First-principles data

At the r2SCAN+rVV10 level, Zn<sub>2</sub>PN<sub>3</sub> (Cmc2<sub>1</sub>) shows a unit-cell volume of 248.9 Å³ and a number of atoms in the cell of 24.
At the rev-vdW-DF2 level, Sn<sub>4</sub>SbSe<sub>7</sub> (Cm) shows a cell volume of 653.0 Å³ and a number of atoms in the cell of 24.